MgCoRuP2 (I-4m2, tetragonal) / r2SCAN / hull distance 57 meV/atom / energy of cohesion 4.51 eV per atom / density of states at the Fermi level 0.30 per eV per atom / unenhanced Sommerfeld coefficient γ 3.50 mJ/(mol K²) / mass per unit volume 5.96 g/cc
Sc3S4 (I4/mmm, tetragonal) / r2SCAN / hull distance 49 meV/atom / energy of cohesion 5.58 eV per atom / density of states at the Fermi level 0.26 per eV per atom / unenhanced Sommerfeld coefficient γ 4.34 mJ/(mol K²) / mass per unit volume 3.17 g/cc